Calculated properties

## orthorhombic TaIrAu intermetallic in Imm2, No. 44
r2SCAN results
absorption of a small sphere in water (400 to 700 nm): 7.5 μm²/μm³
absorption of a small sphere in water (700 to 1350 nm): 4.5 μm²/μm³

## monoclinic CH₈N₃O₃P in P2₁, No. 4
r²SCAN+rVV10 results
electrons per atom (filled shells, O 2p): 5.0
band centre from the valence band top (filled shells, O 2p): -2.64 eV
electrons per atom (filled shells, N 2p): 4.2
band centre from the valence band top (filled shells, N 2p): -4.60 eV